First-principles data

r²SCAN+U gives YCu3Ni4O12 in Im-3 a 2p orbital population per O atom (occupied states) of 5.0 and an occupied O 2p band centre relative to EF of -3.56 eV.
r²SCAN+rVV10 predicts that Ca3Pt in Cmcm has a 5d orbital population per Pt atom (occupied states) of 9.5 and an occupied Pt 5d band centre relative to EF of -3.15 eV.
DFT-r2SCAN gives La5In3S in No. 2 a 5d orbital population per La atom (occupied states) of 2.1, an occupied La 5d band centre relative to EF of -1.70 eV, a 4f orbital population per La atom (occupied states) of 0.1, an occupied La 4f band centre relative to EF of -1.27 eV, a 5s orbital population per In atom (occupied states) of 1.2 and an occupied In 5s band centre relative to EF of -5.13 eV.
DFT-r2SCAN predicts that eta-MgZn2 in No. 194 has a 3d orbital population per Zn atom (occupied states) of 10 and an occupied Zn 3d band centre relative to EF of -7.96 eV.